We ran HSE06 on a neutral Se vacancy (next to 2 Cr and 1 V) in V2Cr2GaSe8 [Imm2] (26-atom cell) and found that its density of states within about 0.4 eV of the Fermi level is 0.036 states/eV per atom, its spin polarisation near the Fermi level is 97.59 %, its net spin moment of the cell is 20 μB and its largest spin moment on one atom is 3.391 μB.
We ran HSE06 on triclinic C30H18N6O4S12 [P-1, No. 2] and found that its computed band gap is 1.06 eV.
Experiment gives Ga0.2Al0.8Sb (alloy, F-43m) a band gap of 1.49 eV (300 K, cast ingot, p-type 8.6e17 to 2.8e18 cm-3, optical). When orthorhombic ordered Ga0.2Al0.8Sb [Imm2, No. 44] is calculated with HSE06, the computed band gap is 1.57 eV.
When orthorhombic TiVC [Pnma, No. 62] is calculated with r²SCAN, the computed band gap is 0.00 eV.
When valence-band holes in monoclinic ordered Hf0.5Ti0.5S2 [P2/m, No. 10] is calculated with HSE06 + SOC, the Seebeck coefficient at 600 K (doping 1e+18 per cm³) is 652 μV/K, the Seebeck coefficient at 600 K (doping 1e+19 per cm³) is 454 μV/K, the Seebeck coefficient at 600 K (doping 1e+20 per cm³) is 259 μV/K and the Seebeck coefficient at 600 K (doping 1e+21 per cm³) is 95 μV/K.
We ran r2SCAN+U on MgFeGe2O6 [P21/c] and found that its field gradient Vzz (Mg) is -1.97 ×10²¹ V/m², its field gradient's asymmetry (Mg) is 0.11, its quadrupole coupling size (Mg) is 9.48 MHz, its highest NQR line (Mg) is 2.84 MHz, its field gradient Vzz (Fe) is 18.1 ×10²¹ V/m² and its field gradient's asymmetry (Fe) is 0.04.
We ran r2SCAN+rVV10 on triclinic RbKSnSeS2 [P-1, No. 2] and found that its bulk modulus is 18 GPa.
When monoclinic Na2Pb2USe6 [C2/m, No. 12] is calculated with r2SCAN+rVV10, the volume is 28.4 Å³/atom.